Calculated properties

Ti2VO4 [Fdd2]; HSEsol; volume of the conventional unit cell (56 atoms): 567.8 Å³
Sr4CdPbP2As2 [Pm]; MACE-MPA-0 (machine-learned potential); volume of the conventional unit cell: 306.2 Å³; number of formula units Z: 1
Ca4PSbI2 [C2/m]; PET-OMat-S (machine-learned potential); volume of the conventional unit cell: 523.8 Å³; number of atoms in the cell: 16; volume per atom: 32.74 Å³
AsTe [Fm-3m]; r2SCAN+D3(BJ); volume of the conventional unit cell: 201.1 Å³; number of atoms in the cell: 8
ZnRaPF [P4/nmm]; r2SCAN; volume of the conventional unit cell (Z = 2): 173.0 Å³; volume per atom: 21.62 Å³
CsKHfF6 [P312]; rev-vdW-DF2; volume of the conventional unit cell: 208.4 Å³; number of atoms in the cell: 9
ZnLi₂O₂ [Cc]; r2SCAN; volume of the conventional unit cell: 186.4 Å³; number of atoms in the cell: 20
stannite silver zinc tin sulfide; optB88-vdW; volume of the conventional unit cell: 373.6 Å³; number of atoms in the cell: 16